Calculated properties

HgThCl6 (space group R-3) by r2SCAN+rVV10 -> unit-cell volume (hexagonal axes, Z = 3) 672.5 Å³, volume per atom 28.02 Å³
La1 O1 Se2 Te1 (space group P4/nmm) by LDA+U -> unit-cell volume (10 atoms) 226.4 Å³
S2 Se4 Sn3 (space group C2/m) by PBE+D3(BJ) -> unit-cell volume (18 atoms) 442.5 Å³
As2 Nb1 Ta1 (space group Pc) by DFT-PBEsol -> unit-cell volume 137.0 Å³, number of formula units Z 2
baddeleyite-type TaON by DFT-r2SCAN -> unit-cell volume (12 atoms) 127.9 Å³
Bi2Ge2SbTe5 (space group R-3m) by r2SCAN+D4 -> unit-cell volume (hexagonal axes) 1875 Å³, number of atoms in the cell 60
ordered W0.5Mo0.5Pt (space group Pmm2) by OFR2 -> unit-cell volume (4 atoms) 60.19 Å³
I6 In1 Ti2 (space group C2) by r2SCAN+U+rVV10 -> unit-cell volume (18 atoms) 691.6 Å³
α-Rh2As by DFT-r2SCAN -> unit-cell volume 184.3 Å³, number of formula units Z 4
Al1 As1 In1 P1 (space group Pmn21) by DFT-PBEsol -> unit-cell volume 192.5 Å³, number of formula units Z 2
NbAu5 (space group P2/m) by DFT-HSE06 -> unit-cell volume (Z = 1) 105.5 Å³
Hg2 Te3 Zn1 (space group I212121) by Stillinger-Weber (force field) -> unit-cell volume (24 atoms) 718.9 Å³
hexagonal Na3Sb by PET-OMat-S (machine-learned potential) -> unit-cell volume 239.3 Å³, number of formula units Z 2
Ge1 Hf2 Nb1 Si2 Zr3 (space group Amm2) by DFT-PBEsol -> unit-cell volume 335.8 Å³, number of formula units Z 2, volume per atom 18.65 Å³
C4 Nb1 Zr3 (space group R-3m) by SevenNet-0 (machine-learned potential) -> unit-cell volume (hexagonal axes, 24 atoms) 304.8 Å³, volume per atom 12.70 Å³
Ge-III by DFT-r2SCAN -> unit-cell volume (12 atoms) 251.5 Å³
As1 Co4 Ge3 La2 (space group Amm2) by MACE-MPA-0 (machine-learned potential) -> unit-cell volume (20 atoms) 341.5 Å³
UPt2Sn (space group P63/mmc) by DFT-PBEsol -> unit-cell volume 168.7 Å³, number of formula units Z 2
SrSn2P2 (space group R-3m) by vdW-DF3-opt2 -> unit-cell volume (hexagonal axes, Z = 3) 390.2 Å³, volume per atom 26.01 Å³
Na2ReO3 (space group P63/mcm) by DFT-r2SCAN -> unit-cell volume (Z = 4) 323.3 Å³, volume per atom 13.47 Å³
AgInTe2 (space group I-42d) by r2SCAN+D4 -> unit-cell volume 537.7 Å³, number of atoms in the cell 16
NaNbTe2 (space group P63/mmc) by r2SCAN+rVV10 -> unit-cell volume 200.8 Å³, number of atoms in the cell 8
Ag1 Al1 Ga1 Ni1 (space group P4mm) by DFT-r2SCAN -> unit-cell volume 56.44 Å³, number of atoms in the cell 4
Ag1 La2 Pt2 (space group P4/mbm) by DFT-r2SCAN -> unit-cell volume 242.4 Å³, number of formula units Z 2, volume per atom 24.24 Å³
anti-Ruddlesden-Popper Sr4Sb2O by MACE-MPA-0 (machine-learned potential) -> unit-cell volume (Z = 2) 433.5 Å³
SrIrSn5 (space group P4/mmm) by DFT-r2SCAN -> unit-cell volume 176.3 Å³, number of formula units Z 1
TaNbC2 (space group R-3m) by SevenNet-l3i5 (machine-learned potential) -> unit-cell volume (hexagonal axes) 136.2 Å³, number of atoms in the cell 12
Ta2TiIr (space group Fm-3m) by DFT (LDA) -> unit-cell volume 247.8 Å³, number of atoms in the cell 16
Ir1 Ni1 Rh1 Zr1 (space group Pmmm) by DFT-PBEsol -> unit-cell volume (4 atoms) 57.31 Å³
Br1 La1 O2 Pb1 (space group I4mm) by MACE-MPA-0 (machine-learned potential) -> unit-cell volume (Z = 2) 226.4 Å³
Cd2 Ge1 Si1 Sr2 (space group P4mm) by DFT-r2SCAN -> unit-cell volume 156.3 Å³, number of formula units Z 1
PrSeF (space group P4/nmm) by SevenNet-l3i5 (machine-learned potential) -> unit-cell volume 121.4 Å³, number of atoms in the cell 6, volume per atom 20.24 Å³